DFT results

r²SCAN gives monoclinic As2GaIn3N2 (space group Cm) an average distance from As to its 4 nearest neighbors of 2.556 Å.